When the WSSe monolayer (S side down)/TiN(100) interface is calculated with r2SCAN+rVV10 with HSE06 band edges (remark: this method failed a lab check: a barrier's change between two contacts, against spectra), the Schottky barrier height for electrons is 0.133 eV and the Schottky barrier height for holes is 1.797 eV. We ran r2SCAN+rVV10 with HSE06 band edges on a face-centered cubic Ag(100)/tetragonal AgAlS₂(101) Schottky contact (remark: this method failed a lab check: a barrier's change between two metals on one substrate) and found that its Schottky barrier height for electrons is 1.51 eV and its Schottky barrier height for holes is 1.68 eV. When Bi on GaP(110) is calculated with r2SCAN with HSE06 band edges (remark: this method failed a lab check: a barrier's change between two contacts on one III–V crystal; this method failed a lab check: a barrier's change between two nitrides or other such compounds on Si or Ge), the Schottky barrier height for electrons is 1.39 eV and the Schottky barrier height for holes is 0.849 eV. When a hexagonal AuSn(0001)/cubic LaN(100) Schottky contact is calculated with r2SCAN+rVV10 with HSE06 band edges (remark: this method failed a lab check: a barrier's change between two metals on one substrate), the Schottky barrier height for electrons is -0.32 eV and the Schottky barrier height for holes is 0.96 eV. When Pm-3m LaPd3(110) on R-3m LiCoO2(10-14) is calculated with r2SCAN+rVV10 with HSE06 band edges (remark: this method failed a lab check: a barrier's change between two metals on one substrate), the Schottky barrier height for electrons is 1.88 eV and the Schottky barrier height for holes is 2.38 eV. When a tetragonal Hf₂Si(001)/cubic KBr(100) Schottky contact is calculated with r2SCAN+rVV10 with HSE06 band edges (remark: this method failed a lab check: a barrier's change between two metals on one substrate), the Schottky barrier height for electrons is 0.278 eV and the Schottky barrier height for holes is 5.24 eV. We ran r2SCAN+rVV10 with HSE06 band edges on a fcc Cu(111)/monazite-type LaVO₄(011) Schottky contact (remark: this method failed a lab check: a barrier's change between two metals on one substrate) and found that its Schottky barrier height for electrons is 0.967 eV and its Schottky barrier height for holes is 4.15 eV. When monolayer α-In2Se3 (tetrahedral In down) on Zn(0001) is calculated with r2SCAN+rVV10 with HSE06 band edges (remark: this method failed a lab check: a barrier's change between two contacts, against spectra), the Schottky barrier height for electrons is 0.247 eV and the Schottky barrier height for holes is 1.29 eV. When the Pt(111)/Ga₂O₃(011̄2) (corundum structure) interface is calculated with r2SCAN+rVV10 with HSE06 band edges, the Schottky barrier height for electrons is 1.77 eV. In experiments on Pt on Ga2O3 (β), the Schottky barrier for electrons is 1.53 eV (single crystal, (010) face, 300 K, I-V). When an orthorhombic Hf₃AlN(021)/tetragonal BaS₃(001) Schottky contact is calculated with r2SCAN+rVV10 with HSE06 band edges (remark: this method failed a lab check: a barrier's change between two metals on one substrate), the Schottky barrier height for electrons is 0.281 eV and the Schottky barrier height for holes is 2.17 eV. We ran r2SCAN with HSE06 band edges on HfN in contact with CdZnTe₂(110) (remark: this method failed a lab check: a barrier's change between two contacts on one III–V crystal; this method failed a lab check: a barrier's change between two nitrides or other such compounds on Si or Ge) and found that its Schottky barrier height for electrons is 0.348 eV and its Schottky barrier height for holes is 1.13 eV. When monolayer GaS on 1T-TaS2 is calculated with r2SCAN+rVV10 with HSE06 band edges (remark: this method failed a lab check: a barrier's change between two contacts, against spectra), the Schottky barrier height for electrons is 1.655 eV and the Schottky barrier height for holes is 1.619 eV. We ran r2SCAN+rVV10 with HSE06 band edges on a cubic TaN(100)/cubic NaF(100) Schottky contact, lattice match 2 (remark: this method failed a lab check: a barrier's change between two metals on one substrate) and found that its Schottky barrier height for electrons is 1.88 eV and its Schottky barrier height for holes is 6.95 eV. When a cubic Ir(111)/cubic AlAs(111)A Schottky contact is calculated with r2SCAN+rVV10 with HSE06 band edges (remark: this method failed a lab check: a barrier's change between two metals on one substrate), the Schottky barrier height for electrons is 1.32 eV and the Schottky barrier height for holes is 0.66 eV. We ran r2SCAN+rVV10 with HSE06 band edges on a fcc Cu(111)/hexagonal WSe₂(0001) Schottky contact (remark: this method failed a lab check: a barrier's change between two metals on one substrate) and found that its Schottky barrier height for electrons is 0.495 eV and its Schottky barrier height for holes is 0.920 eV. When Zr₂Si in contact with GaN(0001̄) is calculated with r2SCAN with HSE06 band edges (remark: this method failed its lab check), the Schottky barrier height for electrons is 1.56 eV and the Schottky barrier height for holes is 1.59 eV. We ran r2SCAN+rVV10 with HSE06 band edges on a tetragonal Cr₅B₃(101)/cubic ZnSe(110) Schottky contact (remark: this method failed a lab check: a barrier's change between two metals on one substrate) and found that its Schottky barrier height for electrons is 0.294 eV and its Schottky barrier height for holes is 2.05 eV. When a tetragonal CrO₂(100)/chalcopyrite AgAlTe₂(110) Schottky contact is calculated with r2SCAN+rVV10 with HSE06 band edges (remark: this method failed a lab check: a barrier's change between two metals on one substrate), the Schottky barrier height for electrons is 1.88 eV and the Schottky barrier height for holes is 0.0817 eV. We ran r2SCAN+rVV10 with HSE06 band edges on an α-Ta(110)/corundum-type Cr₂O₃(011̄2) Schottky contact (remark: this method failed a lab check: a barrier's change between two metals on one substrate) and found that its Schottky barrier height for electrons is 1.62 eV and its Schottky barrier height for holes is 2.92 eV. When monolayer ZrSe3 on W(111) is calculated with r2SCAN+rVV10 with HSE06 band edges (remark: the sheet didn't stay whole; this method failed a lab check: a barrier's change between two contacts, against spectra), the Schottky barrier height for electrons is 0.230 eV and the Schottky barrier height for holes is 0.994 eV. We ran r2SCAN+rVV10 with HSE06 band edges on the PdSe₂ monolayer/TaN(110) interface (remark: the sheet didn't stay whole; this method failed a lab check: a barrier's change between two contacts, against spectra) and found that its Schottky barrier height for electrons is 1.41 eV and its Schottky barrier height for holes is 0.834 eV. We ran r2SCAN with HSE06 band edges on Re in contact with Si(100) and found that its Schottky barrier height for electrons is 0.459 eV and its Schottky barrier height for holes is 0.660 eV. As measured, Re on Si has a Schottky barrier for electrons of 0.77 eV ((100) face, n-type Si, polycrystalline metal, I-V). We ran r2SCAN with HSE06 band edges on V in contact with AlAs(110) (remark: this method failed a lab check: a barrier's change between two contacts on one III–V crystal; this method failed a lab check: a barrier's change between two nitrides or other such compounds on Si or Ge) and found that its Schottky barrier height for electrons is 0.52 eV and its Schottky barrier height for holes is 1.48 eV. We ran r2SCAN with HSE06 band edges on ZrN in contact with O-terminated diamond(111) (remark: this method failed its lab check) and found that its Schottky barrier height for electrons is 3.69 eV and its Schottky barrier height for holes is 1.60 eV.